crystal & space group & theory & result \\
\hline
WCuAl4 & I4/mmm, tetragonal & r²SCAN & density 5.588 g/cm^3; nearest-neighbor distance averaged over all atoms 2.586 Å; a-axis lattice constant 6.194 Å; c lattice constant 5.504 Å; W-site bond length averaged over the 10 nearest neighbours 2.619 Å \\
orthorhombic CsClO4 & - & r²SCAN & one-dimensional rms displacement of Cs atoms at 0 K 0.053 Å; one-dimensional rms displacement of Cl atoms at 0 K 0.059 Å; one-dimensional rms displacement of O atoms at 0 K 0.087 Å \\